First-principles data

Mn5Co3 in Cmmm by r²SCAN -> unit-cell volume 196.0 Å³, number of atoms in the cell 16